Calculated properties

Task: estimate the HSE06 result for a random alloy of Cu2HgGe0.467Sn0.533S4 (space group I-42m).
Answer: calculated electronic band gap 0.87 eV

Q: What does r²SCAN give for Y₃Al₄Si₂ (space group P6̄2m, No. 189)?
A: The calculated electronic band gap is 0.00 eV.

Q: What does HSE06+D3(BJ) give for ordered Zr₀.₅Ti₀.₅Te₂Br₂ (space group C2, No. 5)?
A: The calculated electronic band gap is 0.48 eV.

Q: What does HISS give for RuNiPt₄ (space group Amm2, No. 38)?
A: The calculated electronic band gap is 0.00 eV.